L12 Ir3Ti, ε_biax = +2% in the (001) plane | rev-vdW-DF2 | lowest zone-center optical phonon frequency (negative if imaginary) 117.9 cm⁻¹
ordered Ga0.75Al0.25P0.25Sb0.75 in Pmm2 | hybrid DFT (HSE06) | lowest zone-center optical phonon frequency (negative if imaginary) 54.66 cm⁻¹
ordered ZnGa0.5Al1.5O4 in R-3m, ε_biax = +2.4% in the (0001) plane | DFT (PBEsol) | lowest zone-center optical phonon frequency (negative if imaginary) 171.8 cm⁻¹ | average κ_L at 300 K 18.33 W/mK | phonon thermal conductivity perpendicular to the c-axis at 300 K 17.68 W/mK | c-axis lattice thermal conductivity at 300 K 19.63 W/mK | isotopically pure lattice thermal conductivity κ_pure at 300 K, averaged over x, y and z 18.67 W/mK
ordered Al0.75In0.25Se in Pm-3m, uniaxial strain ε = +1.6% along [110] | optB88-vdW | lowest zone-center optical phonon frequency (negative if imaginary) 43.83 cm⁻¹
ordered Mg0.5Hg0.5Te in Pmn2_1, at 2 GPa | PET-MAD-S 1.6 (machine-learned potential) | lowest zone-center optical phonon frequency (negative if imaginary) 17.30 cm⁻¹
HfTa3V4 in P4/mmm | PET-OMat-S (machine-learned potential) | lowest zone-center optical phonon frequency (negative if imaginary) 79.35 cm⁻¹
IrNi2Ag in R-3m | DFT (PBEsol) | lowest zone-center optical phonon frequency (negative if imaginary) 66.92 cm⁻¹
NiSe6Br2 in P-1, on the lattice of PdSe6Br2 | rVV10 | lowest zone-center optical phonon frequency (negative if imaginary) 49.04 cm⁻¹
Zn2InPN4 in I-4 | PET-OMAD-S (machine-learned potential) | lowest zone-center optical phonon frequency (negative if imaginary) 137.8 cm⁻¹
STeTl in P1 | DFT (r2SCAN) | lowest zone-center optical phonon frequency (negative if imaginary) 33.23 cm⁻¹
delta-Ga2O3 | LC-ωPBE+SOC | lowest zone-center optical phonon frequency (negative if imaginary) 147.8 cm⁻¹
ordered Cs0.25Rb0.25K0.5CdAs in C2/m | MACE-MPA-0 (machine-learned potential) | lowest zone-center optical phonon frequency (negative if imaginary) 34.47 cm⁻¹
intermetallic Ti5W4Ir in P4/mmm | DFT (PBEsol) | lowest zone-center optical phonon frequency (negative if imaginary) 46.77 cm⁻¹
SrMgO2 in P4/nmm | rigid-ion Morse (force field) | lowest zone-center optical phonon frequency (negative if imaginary) 74.41 cm⁻¹
Be4CdS2Se3 in Imm2, uniaxial strain ε = +1.5% along [010] | DFT (PBEsol) | lowest zone-center optical phonon frequency (negative if imaginary) 49.43 cm⁻¹ | one-third of the trace of the high-frequency dielectric tensor 6.237 | direction-averaged n(0) 2.498
GeMg4Se5 in I4/m | PET-OMAD-S (machine-learned potential) | lowest zone-center optical phonon frequency (negative if imaginary) 60.74 cm⁻¹
hafnium zirconium titanium nitride Hf2ZrTi3N6 in C2/m, uniaxial strain ε = -1.6% along [100] | DFT (r2SCAN) | lowest zone-center optical phonon frequency (negative if imaginary) 91.47 cm⁻¹
antiperovskite La3InO in Pm-3m, at 1 GPa | DFT (PBEsol) | lowest zone-center optical phonon frequency (negative if imaginary) 90.49 cm⁻¹
Hg2SeTe in R3m, +4.5% biaxial strain in the (11-20) plane, other dimensions held | PET-OMat-S (machine-learned potential) | lowest zone-center optical phonon frequency (negative if imaginary) 18.27 cm⁻¹
CdLaLuSiO6 in R3 | r2SCAN+D4 | lowest zone-center optical phonon frequency (negative if imaginary) 114.2 cm⁻¹ | one-third of the trace of the high-frequency dielectric tensor 4.254 | direction-averaged n(0) 2.062 | extraordinary minus ordinary refractive index -0.088
tantalum tungsten vanadium sulfide Ta2WVS8 in Pmm2 | rVV10 | lowest zone-center optical phonon frequency (negative if imaginary) 21.29 cm⁻¹
lanthanum silicide LaSi3 in Pmmn | DFT (PBEsol) | lowest zone-center optical phonon frequency (negative if imaginary) 87.54 cm⁻¹
SeSnTe in P-3m1 | optB88-vdW | lowest zone-center optical phonon frequency (negative if imaginary) 34.10 cm⁻¹
BCl3 in P6_3/m | rVV10 | lowest zone-center optical phonon frequency (negative if imaginary) 44.25 cm⁻¹